Simulation summary

With r²SCAN+rVV10, we obtain for Pb2Zr3S8 [C2/m, #12] an electron density of states mass of 0.83 m_e, an effective density of conduction states at 300 K of 1.9e+19 per cm³, a distance to the next conduction band of 0.37 eV, a hole mass of 0.66 m_e, a hole density of states mass of 1.0 m_e and an effective density of valence states at 300 K of 2.7e+19 per cm³.

Calculations on KPbMn2Br8 [P-3, #147] with r²SCAN+U+rVV10 yield a sizes of spin moments (with spin-orbit coupling, Mn) of 4.31 μB and a net spin moment (with spin-orbit coupling) of 9.02 μB per formula unit.

Calculations on Mg2ZnTe3 [P-3m1] with PET-OMat-S (machine-learned potential) yield an energy of formation of -0.58 eV per atom.

Calculations on Sc2FeCuC [P4/mmm] with r2SCAN meta-GGA yield a unscreened plasma energy of free electrons of 3.00 eV, a least unscreened plasma energy over polarisations of 2.87 eV, a lowest plasmon of 8.53 eV, a sunlight absorbed by an opaque piece of 50 %, a daylight through a 10 nm film of 32 % and a width of hyperbolic range of 0.00 eV.

Calculations on the (001) surface of BaV3O8 [P21/m, #11] (O termination above Ba, from the bulk band edges) with r²SCAN+U yield a surface electron affinity of 3.06 eV.

With r2SCAN meta-GGA, we obtain for Ti2Co3Ga2 [R-3m, #166] a Neel temperature of 107 K.

With DFT (PBEsol), we obtain for ordered Mg0.5Hg0.5SiP2 [I-4, #82] a computed smallest direct gap of 1.472 eV.

With r2SCAN meta-GGA, we obtain for Y2Ni2Pt5Al [P4/mbm, #127] a states at the Fermi level per eV per atom of its element (Y 4d) of 0.33, a states at the Fermi level per eV per atom of its element (Ni 3d) of 0.83, a states at the Fermi level per eV per atom of its element (Pt 5d) of 0.39 and a states at the Fermi level per eV per atom of its element (Al 3p) of 0.55.

Calculations on PrRu2Si2 [I4/mmm, #139] with r2SCAN meta-GGA yield a field gradient Vzz (Ru) of 5.75 ×10²¹ V/m², a field gradient's asymmetry (Ru) of 0.00, a quadrupole coupling size (Ru) of 63.9 MHz, a highest NQR line (Ru) of 19.2 MHz, a field gradient Vzz (Si) of 3.15 ×10²¹ V/m² and a field gradient's asymmetry (Si) of 0.00.

With r²SCAN with HSE06 band edges, we obtain for the Y self-interstitial in yttrium scandate (YScO3) [P63cm, #185] (remark: further charges may be stable) a unpaired electrons (charge +3) of 0.00 and a unpaired electrons (charge +2) of 1.

With r²SCAN+rVV10, we obtain for CaLa2Bi3 [Immm, #71] a permittivity at 633 nm (ε1) of 5.1 and a permittivity at 633 nm (ε2) of 7.5.

With r2SCAN meta-GGA, we obtain for Sc2RhGe [P21/m, #11] a mean interband ε2 from 800 to 2500 nm of 26.

Calculations on Sc4AsS4 [C2/m, #12] (uniaxial strain ∥ [100]: +1.5%) with DFT (PBEsol) yield a computed band gap of 0.00 eV.

Calculations on C17H16N4 [Pc, #7] with r²SCAN+rVV10 yield a nearest neighbours (C–H) of 1.08 Å, a nearest neighbours (C–N) of 1.16 Å and a nearest neighbours (C–C) of 1.37 Å.

Calculations on Ag3PdF8 [C222] with r2SCAN meta-GGA yield a magnetisation of 0.056 T and a spin polarisation at Fermi level of -85 %.

Calculations on Zr3Al2 [P4/mbm, #127] with r2SCAN meta-GGA yield an elastic constant (C11) of 205 GPa, an elastic constant (C12) of 56.8 GPa, an elastic constant (C13) of 82.8 GPa, an elastic constant (C33) of 152 GPa, an elastic constant (C44) of 95.0 GPa and an elastic constant (C66) of 81.4 GPa.

Calculations on Ag6Al5 [Cm, #8] with r2SCAN meta-GGA yield a colour CIELAB (L*) of 90, a colour CIELAB (a*) of 0.00, a colour CIELAB (b*) of 2 and a colour CIELAB (C*) of 2.

With r²SCAN with HSE06 band edges, we obtain for N on the O site in ordered Hf0.5Ti0.5O2 [I41/a, #88] (in the growth regime where the defect forms most readily) (remark: further charges may be stable) a formation energy with Fermi level at valence band top (charge +3) of -2.73 eV, a formation energy with Fermi level at valence band top (charge 0) of 2.42 eV and a formation energy with Fermi level at valence band top (charge -1) of 4.13 eV.

With r2SCAN meta-GGA, we obtain for La3Ni2Al3 [Cmcm, #63] (remark: metallic, and in good metals electrons carry most of the heat) a bulk over shear modulus of 3.89, a longitudinal sound speed of 3.56 km/s, a transverse sound speed of 1.56 km/s, a mean sound speed of 1.76 km/s, a Debye temperature of 185 K and a minimum lattice thermal conductivity of 0.46 W/(m K).

Calculations on CrNi12Sb3 [P4/mmm, #123] with r2SCAN meta-GGA yield an energy of formation of -0.06 eV per atom.

Calculations on V3S4 [P63/m] with HSE06 hybrid DFT yield a computed least direct gap of 1.15 eV.

With r2SCAN meta-GGA, we obtain for Li4(OH)3Br [P21/m, #11] an elastic constant (C46) of 1.1 GPa.

Calculations on BaSrMnS3 [Pnma, #62] (at a temperature of 300 K) with r²SCAN+rVV10 yield a frequency below which heat is carried in 100 nm grains (50%) of 56 cm-1 and a frequency below which heat is carried in 100 nm grains (90%) of 127 cm-1.

Calculations on the (100) surface of Sc2S2Se [Immm, #71] (d_slab = 7.4 Å) with MACE-MPA-0 (machine-learned potential) yield a surface energy of 0.87 J/m².

With r2SCAN meta-GGA, we obtain for ordered Mg0.25Hg0.25Zn0.5S [I-42m, #121] a refractive indices for light polarised (across c) of 2.343 and a refractive indices for light polarised (along c) of 2.361.

Calculations on SrZrSeO6 [P312, #149] with TASK (remark: doubtful) yield a hole mass (harmonic mean over directions) of 4.638 m_e.

With r²SCAN + spin-orbit coupling, we obtain for Li3Y3HfS8 [R-3m] a valence spin splitting of 0.00 meV, a valence spin splitting coefficient α of 0.00 eV Å, a conduction spin splitting of 0.00 meV and a conduction spin splitting coefficient α of 0.00 eV Å.

Calculations on ordered ZnSe0.5Te0.5 [P3m1, #156] with PET-MAD-S 1.6 (machine-learned potential) yield a bulk modulus of 53 GPa.

Calculations on K2ZnSn2Se6 [P4/ncc, #130] with BLYP (remark: it relaxed far from the starting structure) yield a computed band gap of 1.42 eV. As measured, K2ZnSn2Se6 (tetragonal) has a band gap of 1.71 eV.

With r²SCAN+rVV10, we obtain for the (11-20) surface of Nb2CuAl3 [R-3m, #166] a work function of 4.60 eV.

Calculations on the (11-20) surface of Ni4Be5Si2 [P-3m1, #164] (spin-unpolarized) with DFT (PBEsol) yield a surface energy of 2.17 J/m².

With r²SCAN+rVV10, we obtain for C13H11NSSe [P-1, #2] a mean Bader charge (C) of 0.00 e, a mean Bader charge (N) of -1.29 e, a mean Bader charge (Se) of 0.25 e and a mean Bader charge (S) of 0.13 e.